Simulation summary

[HSE06 + spin-orbit coupling] GaTlSe2 (I4/mcm), electron carriers: (PF/τ)_max (300 K, abs(S) ≥ 100 μV/K) = 2.8 ×10¹⁰ W/(m K² s), (PF/τ)_max (600 K, abs(S) ≥ 100 μV/K) = 9.7 ×10¹⁰ W/(m K² s)
[r2SCAN + spin-orbit coupling] Zn2GeSiAs4 (I-4), electron carriers (remark: The undoped crystal's own electrons and holes change the coefficient by 10 μV/K or more up to 10¹⁸ per cm³ at 900 K, and the second set's often at heavier doping and lower temperature too. Those values hang on the gap, and on giving electrons and holes the same relaxation time. r2SCAN usually makes a gap too narrow. HSE06 gives these bands a gap of 1.34 eV): (PF/τ)_max (300 K, abs(S) ≥ 100 μV/K) = 4.4 ×10¹⁰ W/(m K² s), (PF/τ)_max (600 K, abs(S) ≥ 100 μV/K) = 22 ×10¹⁰ W/(m K² s), (PF/τ)_max (900 K, abs(S) ≥ 100 μV/K) = 51 ×10¹⁰ W/(m K² s)
[r2SCAN + spin-orbit coupling] Na2SO4 (Cmcm), holes: maximum PF/τ at 300 K = 7.4 ×10¹⁰ W/(m K² s), maximum PF/τ at 600 K = 15 ×10¹⁰ W/(m K² s), maximum PF/τ at 900 K = 17 ×10¹⁰ W/(m K² s)
[r2SCAN + spin-orbit coupling] BaAl4S7 (Pmn21), holes: maximum PF/τ at 300 K = 6.8 ×10¹⁰ W/(m K² s), maximum PF/τ at 600 K = 10 ×10¹⁰ W/(m K² s), maximum PF/τ at 900 K = 11 ×10¹⁰ W/(m K² s)